r2SCAN + SOC run on tetragonal Y2MnInC (P4/mmm) finished: magnetocrystalline anisotropy K = -0.11 MJ/m³, magnetic anisotropy energy (MAE) = -0.067 meV per magnetic atom
r2SCAN + SOC run on A-site-ordered spinel LiGaCr4S8 finished: magnetocrystalline anisotropy K = -0.049 MJ/m³, magnetic anisotropy energy (MAE) = -0.019 meV per magnetic atom
r2SCAN + SOC run on monoclinic RbCrSnO4 (Pm) finished: magnetocrystalline anisotropy K = 0.097 MJ/m³, magnetic anisotropy energy (MAE) = 0.066 meV per magnetic atom
r2SCAN + SOC run on orthorhombic YFeC (Imma) finished: magnetocrystalline anisotropy K = 1.30 MJ/m³, magnetic anisotropy energy (MAE) = 0.39 meV per magnetic atom
r2SCAN + SOC run on hexagonal RbCr3Se3 (P63/m) finished: magnetocrystalline anisotropy K = -0.67 MJ/m³, magnetic anisotropy energy (MAE) = -0.24 meV per magnetic atom
r2SCAN + SOC run on orthorhombic Mo3MnB3 (Cmcm) finished: magnetocrystalline anisotropy K = 0.72 MJ/m³, magnetic anisotropy energy (MAE) = 0.33 meV per magnetic atom, anisotropy field = 5.7 T, magnetic hardness parameter √(K/(μ₀M_s²)) = 3.01, upper bound on (BH)_max = 20 kJ/m³, magnetic polarization J (spin only) = 0.32 T
r2SCAN + SOC run on tetragonal ZnV2Te4 (I41/amd) finished: magnetocrystalline anisotropy K = -2.20 MJ/m³, magnetic anisotropy energy (MAE) = -1.3 meV per magnetic atom, magnetic polarization J (spin only) = 0.26 T
r2SCAN + SOC run on Mn3O2F4 (P-1) finished: magnetocrystalline anisotropy K = 0.27 MJ/m³, magnetic anisotropy energy (MAE) = 0.059 meV per magnetic atom, anisotropy field = 0.47 T, magnetic hardness parameter √(K/(μ₀M_s²)) = 0.40, upper bound on (BH)_max = 366 kJ/m³, magnetic polarization J (spin only) = 1.45 T
r2SCAN + SOC run on Ni2FeGe (P4/mmm) finished: magnetocrystalline anisotropy K = 1.38 MJ/m³, magnetic anisotropy energy (MAE) = 0.40 meV per magnetic atom